crystal, space group, theory, net spin magnetization [T]
TiTa4Fe5, "P4/mmm, No. 123", r2SCAN + spin-orbit coupling, 0.33